Calculated properties

When triclinic Fe5O6 [P1] is calculated with r2SCAN+U+rVV10, the volume of the unit cell is 115.8 Å³, the number of atoms in the cell is 11 and the volume per atom is 10.53 Å³. We ran SevenNet-l3i5 (machine-learned potential) on scheelite LaNbO4 and found that its volume of the unit cell is 348.6 Å³ and its number of formula units Z is 4.